Computed values

When WMn₂Cu₂Te₆ [P-42₁m] is calculated with r2SCAN+rVV10, the unit cell volume is 618.9 Å³, the number of formula units Z is 2 and the volume per atom is 28.13 Å³. When NbSiC [P4/nmm] is calculated with r²SCAN, the unit cell volume (Z = 2) is 71.18 Å³. When Na2CrO4 [Cmcm] is calculated with PET-OMAD-S (machine-learned potential), the unit cell volume is 385.4 Å³ and the number of atoms in the cell is 28. When IrLa [I4₁md] is calculated with r²SCAN, the unit cell volume (Z = 4) is 202.5 Å³ and the volume per atom is 25.31 Å³. When Ir₂CoLa₆Ba₃ [P-31m] is calculated with MACE-MPA-0 (machine-learned potential), the unit cell volume is 469.8 Å³ and the number of formula units Z is 1. We ran vdW-DF-cx on HgS [P6₃/mmc] and found that its unit cell volume is 84.84 Å³ and its number of atoms in the cell is 4. We ran MACE-MPA-0 (machine-learned potential) on HfZrMoNi [P4mm] and found that its unit cell volume (4 atoms) is 70.29 Å³. When InSc₄N₅ [Immm] is calculated with GGA-PBEsol, the unit cell volume (20 atoms) is 229.6 Å³ and the volume per atom is 11.48 Å³. We ran r2SCAN+rVV10 on Lu3Br8 [P-3m1] and found that its unit cell volume is 335.1 Å³ and its number of atoms in the cell is 11. We ran r²SCAN on Ca2Ni4CuGe3 [P-4m2] and found that its unit cell volume (Z = 1) is 158.3 Å³. We ran r²SCAN on elpasolite GaKRb₂F₆ and found that its unit cell volume is 679.2 Å³ and its number of formula units Z is 4. We ran rev-vdW-DF2 on AuTlTe [Pmma] and found that its unit cell volume (Z = 2) is 184.6 Å³.